Calculated properties

| Compound | Space group | Method | Remark | Result |
|---|---|---|---|---|
| Sr2NiPdIn4 | Amm2 | r2SCAN | - | conventional cell volume 386.2 Å³; number of atoms in the cell 16 |
| ScAgP2S6 | P-31c | r²SCAN+D3(BJ) | - | conventional cell volume (Z = 2) 420.4 Å³; volume per atom 21.02 Å³ |
| Hf3TiSe8 | C2/m | PET-MAD-S 1.6+D3(BJ) (machine-learned potential) | - | conventional cell volume 581.3 Å³; number of formula units Z 2; volume per atom 24.22 Å³ |
| HfC2 | P6/mmm | PET-MAD-S 1.6 (machine-learned potential) | doubtful: it relaxed to a cell whose proportions differ from the given one's by over 8% | conventional cell volume (Z = 1) 25.76 Å³; volume per atom 8.588 Å³ |
| Tl2WO4 | C2221 | r²SCAN+rVV10 | - | conventional cell volume (56 atoms) 1057 Å³; volume per atom 18.88 Å³ |
| AuAg4Zn4 | I4/mmm | PBEsol | - | conventional cell volume (Z = 2) 277.8 Å³ |
| MoIr3 | P63/mmc | PBEsol | - | conventional cell volume (8 atoms) 113.9 Å³ |
| TiTaAu4 | P4/mmm | r2SCAN | - | conventional cell volume (6 atoms) 103.7 Å³ |